AlAg<sub>2</sub> [No. 15] by HSE06 => density of states within about 0.2 eV of the Fermi level 0.262 states/eV per atom
InScS<sub>3</sub> [No. 36], at a temperature of 600 K by r2SCAN+rVV10 => frequency below which heat is carried (50%) 42 cm-1, frequency below which heat is carried (90%) 107 cm-1
Ni<sub>6</sub>Pt<sub>5</sub>Co [No. 71], (001) facet, slab thickness = 5.6 Å by r2SCAN => mean distance to the nearest neighbour 2.521 Å, distance between the film's outermost nuclei 3.762 Å, shortest distance between two atoms 2.480 Å
Sr(NO<sub>2</sub>)<sub>2</sub>·H<sub>2</sub>O [No. 4], (100) facet, 2 O (out of O<sub>2</sub>H) termination above 2 N (out of N<sub>2</sub>O), O (out of N<sub>2</sub>O), N, H (out of O<sub>2</sub>H) and 2 O by r2SCAN => surface energy 0.41 J/m²